r2SCAN gives LaPdAgIn (R3m) a ρλ along the worst axis of 23.6 ×10⁻¹⁶ Ω m².

r2SCAN predicts that Rh5BeGa4 (P4/mmm) has a ρλ along the worst axis of 24.5 ×10⁻¹⁶ Ω m².

r2SCAN gives Ti4Pd5Ag (P4/mmm) a ρλ along the worst axis of 15.2 ×10⁻¹⁶ Ω m².

r²SCAN+rVV10 predicts that LaSrTe2 (P-3m1, #164) has a ρλ along the worst axis of 935 ×10⁻¹⁶ Ω m².